Calculated properties

Task: estimate the DFT (PBEsol) result for ZnSiO₃ [No. 221].
Answer: conventional cell volume 43.08 Å³ and number of atoms in the cell 5

Task: estimate the r2SCAN meta-GGA result for Bi₃Ti₃Cs [No. 71].
Answer: conventional cell volume (28 atoms) 1023 Å³

Task: estimate the r2SCAN meta-GGA result for AgPd₂RhMg₄ [No. 166].
Answer: conventional cell volume (hexagonal axes, Z = 3) 381.3 Å³ and volume per atom 15.89 Å³

Task: estimate the r2SCAN meta-GGA result for Mn2MoSn [I4/mmm].
Answer: conventional cell volume (8 atoms) 126.9 Å³

Q: What does r2SCAN meta-GGA give for SnMn₃C [No. 221]?
A: The conventional cell volume (Z = 1) is 68.50 Å³.

Task: estimate the PET-OMat-S (machine-learned potential) result for Au₃AgPd₄V₄ [No. 5].
Answer: conventional cell volume 364.5 Å³ and number of atoms in the cell 24

Task: estimate the DFT (PBEsol) result for Zn2Ga3AlO8 [R-3m].
Answer: conventional cell volume (hexagonal axes) 427.3 Å³ and number of formula units Z 3

Task: estimate the r2SCAN meta-GGA result for Pr₂O₅C [No. 63].
Answer: conventional cell volume 447.7 Å³ and number of formula units Z 4

Q: What does r2SCAN meta-GGA give for AlTm₂Ge₂ [No. 127]?
A: The conventional cell volume (10 atoms) is 200.6 Å³ and the volume per atom is 20.06 Å³.

Task: estimate the DFT (PBEsol) result for Mo₂C [No. 164].
Answer: conventional cell volume 36.77 Å³ and number of formula units Z 1

Q: What does r2SCAN meta-GGA give for Ra4ScWReO12 [R3m]?
A: The conventional cell volume (hexagonal axes, 57 atoms) is 847.0 Å³.

Task: estimate the SevenNet-l3i5 (machine-learned potential) result for Al₂Mo₃Ti₃C₄ [No. 156].
Answer: conventional cell volume 150.9 Å³, number of atoms in the cell 12 and volume per atom 12.58 Å³

Task: estimate the LAK result for rock salt TiN [No. 225].
Answer: conventional cell volume 78.36 Å³ and number of atoms in the cell 8

Task: estimate the DFT (PBEsol) result for PbTiSr₂O₆ [No. 123].
Answer: conventional cell volume 138.4 Å³ and number of formula units Z 1

Q: What does r2SCAN meta-GGA give for Ni₆CrV [No. 25]?
A: The conventional cell volume is 87.04 Å³ and the number of atoms in the cell is 8.

Task: estimate the DFT-LDA result for TiSnS₄ [No. 164].
Answer: conventional cell volume 117.9 Å³ and number of atoms in the cell 6